Simulation summary

Within r²SCAN+rVV10, Ag2HgGeTeS3 (Cm) is found to have an electron DOS effective mass of 0.11 m_0, an electron effective density of states (Nc) at 300 K of 9.6e+17 cm^-3, an E_CB2 − E_CB1 of 1.78 eV, a valence-band hole effective mass of 0.77 m_0, a m_h* (DOS) of 1.8 m_0 and an effective density of states in the valence band at 300 K of 6.1e+19 cm^-3.

CsPH2 (Imm2) was studied in r²SCAN+rVV10, where its electron DOS effective mass equals 1.2 m_0, its electron effective density of states (Nc) at 300 K equals 3.1e+19 cm^-3, its E_CB2 − E_CB1 equals 2.41 eV, its valence-band hole effective mass equals 0.83 m_0, its m_h* (DOS) equals 1.0 m_0 and its effective density of states in the valence band at 300 K equals 2.6e+19 cm^-3.